First-principles data

Q: What does PET-OMat, by thermodynamic integration give for HfVSi in #129?
A: The m.p. (universal ML force field) is 2224 K, the heat of fusion by a universal potential is 133.8 kJ/mol and the volume change on fusion calculated with a universal interatomic potential is 5.8 %.

Q: What does PET-OMat, by thermodynamic integration give for Ti2Co3CuGa2 in #132?
A: The m.p. (universal ML force field) is 1296 K, the heat of fusion by a universal potential is 188.8 kJ/mol and the volume change on fusion calculated with a universal interatomic potential is 7.4 %.

Q: What does PET-MAD, by thermodynamic integration give for HfTiC2 in #166?
A: The m.p. (universal ML force field) is 3285 K, the heat of fusion by a universal potential is 272.4 kJ/mol and the volume change on fusion calculated with a universal interatomic potential is 12.8 %.